Computed values

Formula; Space group; System; Functional; Remark; Result; lab value
Ni2PdO4 (nickel palladium oxide); Cmmm, no. 65; -; r2SCAN+U; -; cv at 298 K 0.462 kJ/(kg K); -
BiIn2SbTe6; Pm, no. 6; +3% (001) biaxial strain, out-of-plane dimension fixed; r2SCAN+D3(BJ); -; mean in-plane stress σ∥ (positive = tensile) 2.405 GPa; -
LiYb(CN2)2; Pbcn; -; r²SCAN; -; "calculated direct band gap 0.21 eV; calculated band-gap energy (incl. SOC) 0.20 eV"; -
Zr7Ag; Fm-3m; -; r²SCAN; -; "Zr-4d N(EF) per eV per Zr atom 1.69; Ag-4d N(EF) per eV per Ag atom 0.14"; -
La8P3Se4S; R-3m, no. 166; -; r2SCAN+rVV10; -; enthalpy of formation -2.2 eV per atom; -
Sc2NiAs (scandium nickel arsenide); Amm2, no. 38; -; r²SCAN; -; "absorptive part of the interband relative permittivity at 3 eV 10; absorptive part of the interband relative permittivity at 5 eV 8.6"; -
Mo3TeS2Se3; Cm, no. 8; -; GFN1-xTB (tight binding); doubtful: it relaxed to a cell whose proportions differ from the given one's by over 8%; bulk modulus B 58 GPa; -
InGaAl2P3As; Cm; -; BEEF-vdW; -; enthalpy of formation -0.4 eV per atom; -
CaGa2SiN4; I-42m; at 3 GPa; r²SCAN; -; V/N 11 Å³/atom; -
spinel Sn3N4; Fd-3m; Al on Sn's site, site 16d at 0.5 0.5 0.5, in equilibrium with the phases into which the crystal would decompose; r2SCAN with HSE06 band edges; further charges may be stable; "defect formation energy ΔHD,q (q = +1, EF = EV) 2.62 eV; defect formation energy ΔHD,q (q = 0, EF = EV) 2.45 eV; defect formation energy ΔHD,q (q = -1, EF = EV) 2.72 eV"; -
Y-Pt-Sn compound YPtSn; P-62m, no. 189; -; PBEsol + spin-orbit coupling; -; "Tc assuming an effective Coulomb repulsion μ* of 0.10 0.00 K; Tc assuming an effective Coulomb repulsion μ* of 0.16 0.00 K"; -
ordered InSe0.5S0.5; P2/m, no. 10; -; B3PW91; -; calculated smallest valence-to-conduction band gap at the same k-point 2.619 eV; -
AgPdInF6 (silver palladium indium fluoride); P4_2nm, no. 102; -; r²SCAN; -; "Bader volume averaged over Ag sites 19.3 Å3; Bader volume averaged over Pd sites 15.5 Å3; Bader volume averaged over In sites 11.5 Å3; Bader volume averaged over F sites 14.9 Å3"; -
Ni-Co-Al compound NiCo6Al; P4/mmm, no. 123; -; r²SCAN; -; enthalpy of formation -0.1 eV per atom; -
B2 VRu; -; -; r²SCAN; -; "lightness (L*) 80; redness (a*) 4; b* -5; metric chroma C*ab 6"; -
Na3AlP2 (sodium aluminum phosphide); Ibam, no. 72; calculated at 300 K; r²SCAN; -; "100 × F_cubic/F_harmonic at classical thermal displacements 22; Γ_4ph as a percentage of Γ_total for heat-carrying phonons 19; Wigner coherence term as a percentage of total κL 22"; -
TeSe2; R-3m, no. 166; uniaxial strain ∥ [1-100]: +0.5%; LDA; -; calculated VBM–CBM gap 0.0 eV; -
C20H16N2O8; P-1, no. 2; -; r2SCAN+rVV10; -; "electron effective mass for density of states calculations 3.8 m₀; Nc at 300 K 1.8e+20 per cm³; gap to the next-higher conduction band 1.27 eV; hole eff. mass 11 m₀; hole DOS mass mdh 7.7 m₀; Nv at 300 K 5.4e+20 per cm³"; -
Hf3Si2; P4/mbm; -; r²SCAN; -; "average on-site IFC (Hf) 187 N/m; average on-site IFC (Si) 180 N/m"; -
Ti4Nb2C3P3; C2/c, no. 15; -; r²SCAN; -; "electric field gradient (EFG) Vzz at niobium nuclei -0.61 ×10²¹ V/m²; ηQ(Nb) 0.70; modulus of the niobium nuclear quadrupole coupling e²Qq/h 4.73 MHz; highest nuclear quadrupole resonance frequency of niobium 0.756 MHz"; -
Sr-Pd-Sn compound Sr3Pd6Sn2; Im-3m, no. 229; -; r²SCAN; -; "average partial charge on strontium by Bader partitioning 1.32 e; average partial charge on palladium by Bader partitioning -0.67 e; average partial charge on tin by Bader partitioning 0.05 e"; -
Pb4SSe2Te; R-3m; R3m order with 40% unlike pairs; HSE; -; calculated VBM–CBM gap 0.9 eV; -
a-Si–Al–O–N (35 at.% Si, 2.6 at.% Al, 39.3 at.% O and 23.1 at.% N); -; -; r2SCAN with HSE06's shift; a learned potential made the glass; "calculated band gap energy by the Tauc method 5.189 eV; n (λ = 633 nm) 1.661"; -
Ba2SnVO6 (barium tin vanadium oxide); I4/mmm, no. 139; -; r2SCAN+U shifted to the HSE06 gap; -; "optical absorption edge at 1 μm⁻¹ (direct transitions only) 4.08 eV; calculated absorption onset relative to the band gap 1.28 eV; optical absorption edge at 10 μm⁻¹ (direct transitions only) 4.35 eV; coefficient of direct absorption for 589 nm light 0.00 per μm; ideal PCE at 0.5 μm absorber thickness (direct transitions only) 0.7 %"; -
ScCl3 (scandium chloride); R-3, no. 148; -; r2SCAN+rVV10; -; "electron effective mass in the ab plane 3.6 m₀; c-axis electron effective mass 31 m₀"; -
C10H16Cl2N4O8; P-1, no. 2; -; r2SCAN+rVV10; -; "hole effective mass at 22° from [1−10] 4.4 m₀; hole effective mass along [110] 7.3 m₀"; -
YNi4B (yttrium nickel boride); P6/mmm, no. 191; -; r²SCAN; -; "shear elastic modulus 83 GPa; E 216 GPa"; -
MnHfF6 (manganese hafnium fluoride); R-3, no. 148; calculated at 300 K; r2SCAN+U; -; "lattice thermal conductivity along the a axis within a single 100 nm grain 1.6 W/(m K); intragrain lattice thermal conductivity along b for a grain size of 100 nm 1.6 W/(m K); lattice contribution to the thermal conductivity along c within one grain of size 100 nm 1.8 W/(m K)"; -
ordered Cs0.5Rb1.5TlBr3; C2/m, no. 12; -; r2SCAN + spin-orbit coupling; -; "hole-band spin splitting 0.00 meV; linear spin-splitting coefficient for holes 0.00 eV Å; conduction-band spin splitting Δc 0.00 meV; spin-splitting coefficient α for conduction electrons 0.00 eV Å"; -
SnGeF6; Fm-3m; -; r²SCAN; -; V/N 18 Å³/atom; -
alpha-CdSO4; -; -; rev-vdW-DF2; -; "calculated density 4.67 g/cc; energy above the convex hull of competing phases -87 meV per atom"; density = 4.69 g/cm³ (orthorhombic, 298 K)
a-Si–Zr–Ti–B–O (24.6 at.% Si, 4 at.% Zr, 3 at.% Ti, 2 at.% B and 66.3 at.% O); -; -; r2SCAN+rVV10; "a learned potential made the glass; this method failed its lab check; its conductivities tend to be low"; AF thermal conductivity at 600 K 0.943 W/(m K); -